Computed values

We ran r2SCAN+rVV10 on CsHgGaSe3 (space group C2/c, no. 15) and found that its net moment m per formula unit is 0.00 Bohr magnetons.